DFT results

BaAcTe2 in R-3m | r²SCAN | cell volume V (hexagonal axes, Z = 3): 483.6 Å³ | volume per atom: 40.30 Å³
PtCoO2 in R-3m | HISS | cell volume V (hexagonal axes, 12 atoms): 120.7 Å³ | volume per atom: 10.06 Å³
rhombohedral S$_{2}$SeZn$_{3}$ in No. 160 | optPBE-vdW | cell volume V (hexagonal axes): 388.6 Å³ | number of formula units Z: 3
cubic Zr-Ir-Zn-In compound ZrIrZnIn in No. 216 | TM | cell volume V: 273.3 Å³ | number of formula units Z: 4
rock salt sodium bromide | GGA-PBEsol | cell volume V (8 atoms): 208.6 Å³
Ca2PdAu in Fm-3m | LDA | cell volume V (16 atoms): 332.0 Å³
tetragonal Ti-Au-Sn compound Ti$_{2}$AuSn in No. 123 | r²SCAN | cell volume V (Z = 1): 72.04 Å³
gallium antimonide | PET-OMAD-S (machine-learned potential) | cell volume V (Z = 4): 228.1 Å³